{"formula": "Li2MnF6", "sg": "No. 136", "xc": "r²SCANh", "cell volume (Z = 2) [Å³]": 180.2}
{"formula": "Li2CuAlSiS5", "sg": "No. 1", "xc": "hybrid DFT (HSE06)", "unit cell volume [Å³]": 760.8, "number of formula units Z": 4, "volume per atom [Å³]": 19.02}
{"formula": "ScRuZn2", "sg": "No. 225", "xc": "DFT (PBE)", "cell volume V (Z = 4) [Å³]": 249.1, "volume per atom [Å³]": 15.57}
{"formula": "MgIn2GeN4", "sg": "No. 121", "xc": "HISS", "conventional cell volume [Å³]": 212.2, "number of atoms in the cell": 16}
{"formula": "Yb2Al3Sn3", "sg": "No. 47", "xc": "DFT (r2SCAN)", "cell volume V (Z = 1) [Å³]": 174.8}
{"formula": "double perovskite Ba2HoTaO6", "xc": "DFT (PBEsol)", "volume of the unit cell [Å³]": 592.9, "number of formula units Z": 4}
{"formula": "Tl7Mn2F11", "sg": "No. 38", "xc": "r²SCAN+U", "unit cell volume (40 atoms) [Å³]": 757.6}
{"formula": "Mg3In2Te6", "sg": "No. 5", "xc": "DFT (PBE)", "unit cell volume (22 atoms) [Å³]": 794.6, "volume per atom [Å³]": 36.12}
{"formula": "KTl3Ca4F12", "sg": "No. 6", "xc": "DFT (r2SCAN)", "cell volume V [Å³]": 343.0, "number of formula units Z": 1}
{"formula": "Zr2Fe2Al", "sg": "No. 12", "xc": "DFT (PBEsol)", "unit cell volume [Å³]": 157.3, "number of formula units Z": 2}
{"formula": "Sr2CuF6", "sg": "No. 32", "xc": "DFT (r2SCAN)", "unit cell volume [Å³]": 539.3, "number of formula units Z": 4}
{"formula": "Sc2Y3AlN6", "sg": "Cmmm", "xc": "hybrid DFT (HSE06)", "conventional cell volume [Å³]": 302.0, "number of formula units Z": 2, "volume per atom [Å³]": 12.58}
{"formula": "Ag3AsO4", "sg": "No. 218", "xc": "DFT (PBE)", "cell volume V [Å³]": 241.1, "number of atoms in the cell": 16}
{"formula": "RuAl7", "sg": "No. 47", "xc": "hybrid DFT (HSE06)", "unit cell volume [Å³]": 122.3, "number of atoms in the cell": 8}
{"formula": "B2Ga2Al3As7", "sg": "R3m", "xc": "DFT (r2SCAN)", "volume of the unit cell (hexagonal axes) [Å³]": 852.1, "number of atoms in the cell": 42}
{"formula": "ordered Sn0.5Si0.5C", "sg": "No. 186", "xc": "DFT (PBE)", "volume of the conventional unit cell (8 atoms) [Å³]": 106.8}
{"formula": "Tl2Pt3SeS3", "sg": "No. 2", "xc": "r²SCAN+rVV10", "unit cell volume [Å³]": 391.1, "number of formula units Z": 2}
{"formula": "In2TiTe4", "sg": "No. 82", "xc": "r²SCAN+rVV10", "conventional cell volume (Z = 2) [Å³]": 492.5}
{"formula": "KSrSb", "sg": "No. 194", "xc": "DFT-LDA", "unit-cell volume [Å³]": 195.2, "number of atoms in the cell": 6, "volume per atom [Å³]": 32.54}
{"formula": "Sr2Sn4Te2Se3S", "sg": "No. 156", "xc": "r²SCAN+rVV10", "unit-cell volume [Å³]": 353.9, "number of formula units Z": 1}
{"formula": "Co2CuAl", "sg": "No. 123", "xc": "PET-OMat-S (machine-learned potential)", "conventional cell volume [Å³]": 46.32, "number of atoms in the cell": 4, "volume per atom [Å³]": 11.58}
{"formula": "BaSrTi2O6", "sg": "No. 38", "xc": "DFT-LDA", "unit cell volume (20 atoms) [Å³]": 237.6, "volume per atom [Å³]": 11.88}
{"formula": "Hf2Al", "sg": "No. 139", "xc": "PET-OMat-S (machine-learned potential)", "volume of the conventional unit cell (Z = 2) [Å³]": 122.1}
{"formula": "HgS", "sg": "No. 152", "xc": "optB88-vdW", "unit cell volume (6 atoms) [Å³]": 131.8}
{"formula": "LiMgPdSn", "sg": "No. 216", "xc": "revTPSS", "unit-cell volume (Z = 4) [Å³]": 265.6}
{"formula": "CaMgO2", "sg": "No. 123", "xc": "PET-OMAD-S (machine-learned potential)", "unit cell volume [Å³]": 46.85, "number of atoms in the cell": 4}
{"formula": "In2GaAlSe6", "sg": "No. 187", "xc": "SevenNet-0 (machine-learned potential)", "cell volume V [Å³]": 254.3, "number of atoms in the cell": 10}
{"formula": "Li4MgAl", "sg": "Immm", "xc": "r²SCAN+rVV10", "unit-cell volume [Å³]": 214.7, "number of atoms in the cell": 12}
{"formula": "La2Lu2SiGeO", "sg": "No. 63", "xc": "DFT (PBEsol)", "unit cell volume (Z = 4) [Å³]": 628.3}
{"formula": "BeSiB", "sg": "No. 216", "xc": "r²SCAN+SOC", "conventional cell volume [Å³]": 117.4, "number of formula units Z": 4}
{"formula": "Ca5(PO4)3F", "sg": "No. 176", "xc": "revTPSS", "unit cell volume (42 atoms) [Å³]": 526.7}
{"formula": "HgInAs", "sg": "No. 12", "xc": "TM", "conventional cell volume (12 atoms) [Å³]": 276.7}